First-principles data

[r2SCAN meta-GGA] Ti5TaC4 in C2/m: distance to the convex hull = 67 meV atom⁻¹, cohesive energy Ec = 7.01 eV per atom, DOS at the Fermi level = 0.40 per eV per atom, band value of the electronic specific heat coefficient = 9.4 mJ/(mol K²), D_calc = 6.34 g/cm3, heat of formation with spin-orbit effects included = -0.822 eV per atom
[r2SCAN meta-GGA] CoHf₂ in Pnma, orthorhombic: distance to the convex hull = 51 meV atom⁻¹, cohesive energy Ec = 6.04 eV per atom, DOS at the Fermi level = 0.73 per eV per atom, band value of the electronic specific heat coefficient = 5.16 mJ/(mol K²), D_calc = 12.86 g/cm3, heat of formation with spin-orbit effects included = -0.231 eV per atom
[r2SCAN+rVV10] Zn₂Au₂Sr₃Sb₄ in P3̄m1, trigonal: distance to the convex hull = 10 meV atom⁻¹, cohesive energy Ec = 3.35 eV per atom, DOS at the Fermi level = 0.03 per eV per atom, band value of the electronic specific heat coefficient = 0.9 mJ/(mol K²), D_calc = 7.00 g/cm3, heat of formation with spin-orbit effects included = -0.809 eV per atom
[r2SCAN meta-GGA] IrLa₂Ge₃ in Fmmm, orthorhombic: distance to the convex hull = 0.0 meV atom⁻¹, cohesive energy Ec = 5.37 eV per atom, DOS at the Fermi level = 0.32 per eV per atom, band value of the electronic specific heat coefficient = 4.50 mJ/(mol K²), D_calc = 8.27 g/cm3, heat of formation with spin-orbit effects included = -0.932 eV per atom
[r2SCAN meta-GGA] AuY₄S₃ in Cmmm, orthorhombic: distance to the convex hull = 35 meV atom⁻¹, cohesive energy Ec = 5.50 eV per atom, DOS at the Fermi level = 0.58 per eV per atom, band value of the electronic specific heat coefficient = 10.88 mJ/(mol K²), D_calc = 6.00 g/cm3, heat of formation with spin-orbit effects included = -1.920 eV per atom
[r2SCAN meta-GGA] Al₅Fe₂V in I4/mmm, tetragonal: distance to the convex hull = 48 meV atom⁻¹, cohesive energy Ec = 4.24 eV per atom, DOS at the Fermi level = 0.37 per eV per atom, band value of the electronic specific heat coefficient = 7.04 mJ/(mol K²), D_calc = 4.54 g/cm3
[r2SCAN+rVV10] Bi₄AgMg₃Ba₂ in P4̄m2, tetragonal: distance to the convex hull = 129 meV atom⁻¹, cohesive energy Ec = 2.92 eV per atom, DOS at the Fermi level = 0.23 per eV per atom, band value of the electronic specific heat coefficient = 5.5 mJ/(mol K²), D_calc = 6.94 g/cm3, heat of formation with spin-orbit effects included = -0.575 eV per atom
[r2SCAN meta-GGA] AgPd₇Ge₂ in I4/mmm, tetragonal: distance to the convex hull = 33 meV atom⁻¹, cohesive energy Ec = 4.27 eV per atom, DOS at the Fermi level = 0.31 per eV per atom, band value of the electronic specific heat coefficient = 7.3 mJ/(mol K²), D_calc = 10.35 g/cm3
[r2SCAN meta-GGA] Rh₅HfAs in P4/mmm, tetragonal: distance to the convex hull = 27 meV atom⁻¹, cohesive energy Ec = 5.85 eV per atom, DOS at the Fermi level = 0.64 per eV per atom, band value of the electronic specific heat coefficient = 10.57 mJ/(mol K²), D_calc = 11.96 g/cm3, heat of formation with spin-orbit effects included = -0.642 eV per atom
[r2SCAN+rVV10] ZrScY₂Sb₄ in P2/m, monoclinic: distance to the convex hull = 28 meV atom⁻¹, cohesive energy Ec = 4.92 eV per atom, DOS at the Fermi level = 0.29 per eV per atom, band value of the electronic specific heat coefficient = 5.52 mJ/(mol K²), D_calc = 6.15 g/cm3, heat of formation with spin-orbit effects included = -1.168 eV per atom
[r2SCAN meta-GGA] AlFe₂Si in Fm3̄m, cubic: distance to the convex hull = 33 meV atom⁻¹, cohesive energy Ec = 4.64 eV per atom, DOS at the Fermi level = 0.63 per eV per atom, band value of the electronic specific heat coefficient = 5.96 mJ/(mol K²), D_calc = 6.48 g/cm3
[r2SCAN meta-GGA] Fe₁₇Dy₂C₃ in R3̄m, rhombohedral: distance to the convex hull = 46 meV atom⁻¹, DOS at the Fermi level = 0.51 per eV per atom, band value of the electronic specific heat coefficient = 26.6 mJ/(mol K²), D_calc = 7.95 g/cm3, total magnetic moment without the 4f contribution = 41.85 μB per formula unit